When AgBO2 in I-42d is calculated with r²SCAN, the Ag root mean square displacement (1D RMSD) at 0 K is 0.040 angstrom, the B root mean square displacement (1D RMSD) at 0 K is 0.051 angstrom and the O root mean square displacement (1D RMSD) at 0 K is 0.053 angstrom.
We ran r²SCAN on SrZn2N2 in P-3m1 and found that its ΔH_f is -0.43 eV per atom.
When Pd3Se4 in C2/m is calculated with MACE-MPA-0 (machine-learned potential), the ΔH_f is -0.29 eV per atom.
We ran HSE06 on the (Sc_Hf–Mg_Hf) defect complex in ferroelectric orthorhombic HfO2 and found that its binding energy E_b (energy cost of separating the pair) for Fermi energy at mid-gap is -0.28 eV and its binding energy E_b (energy cost of separating the pair) for Fermi energy at the conduction band edge is -0.28 eV.
When p-type carriers in ilmenite-type ZnGeO3 in R-3 is calculated with r2SCAN with spin–orbit coupling, the maximum PF/τ at 300 K is 39 ×10¹⁰ W/(m K² s), the maximum PF/τ at 600 K is 55 ×10¹⁰ W/(m K² s) and the maximum PF/τ at 900 K is 59 ×10¹⁰ W/(m K² s).
We ran r2SCAN+rVV10 on BaGe7N10 in Pc and found that its volume per atom is 13.8 Å³/atom.
We ran r²SCAN on HfZr2B6 in P6/mmm and found that its plasma energy ħω_p is 4.52 eV, its root mean square (RMS) electron velocity on the Fermi surface is 9.55 ×10⁵ m/s, its bulk resistivity × electron mean free path is 23.4 ×10⁻¹⁶ Ω m², its plasma frequency along the direction where it is lowest is 4.48 eV, its largest principal value of ω_p is 4.53 eV and its ρ × λ (best axis) is 23.2 ×10⁻¹⁶ Ω m².
We ran r²SCAN on Cu3Zn3Te2O12 in I2_13 and found that its m*_DOS (electrons) is 6.0 m₀, its N_C (300 K) is 3.7e+20 cm^-3, its energy separation to the next conduction band of the same spin is 0.03 eV, its effective hole mass is 16 m₀, its m_dh* is 9.4 m₀ and its effective DOS N_v (T = 300 K) is 7.2e+20 cm^-3.
When a Cl_O center in Ta9VO25 in I-4 (site 8g at 0.06 0.43 0.49) is calculated with HSE06, the trap level E_t − E_v (1+/0) is 2.55 eV, the trap depth E_c − E_t (1+/0) is 1.49 eV, the trap level E_t − E_v (0/1-) is 4.00 eV and the trap depth E_c − E_t (0/1-) is 0.05 eV.
We ran r²SCAN on Zn3Al2Cr12Se24 in I-4m2 and found that its shortest Al–Se bond length is 2.39 angstrom, its shortest Zn–Se bond length is 2.45 angstrom and its shortest Cr–Se bond length is 2.48 angstrom.
When CsRb2KBr4 in P2/m is calculated with r2SCAN+rVV10, the CBM effective mass is 0.39 m₀.
We ran r²SCAN on Ca2FeAlAsO3 in P4/nmm and found that its shortest Al–O bond length is 1.79 angstrom, its shortest Ca–O bond length is 2.25 angstrom and its shortest Fe–As bond length is 2.43 angstrom.
We ran r2SCAN+rVV10 on SrMnGe2S6 in C2/c and found that its valence-band separation E_v1 − E_v2 within the VBM spin channel is 0.04 eV.
When Sc4MgRu in P4/mmm is calculated with r²SCAN, the normalized volume derivative of the magnetic moment, (V/M)(dM/dV) is 0.64 and the hydrostatic bulk modulus is 64.2 GPa.
We ran r²SCAN on SrCuTiSe3 in Cmcm and found that its CBM effective mass is 1.30 m₀.
When V3MoS6 in P6_322 is calculated with r²SCAN, the bulk modulus K is 92 GPa.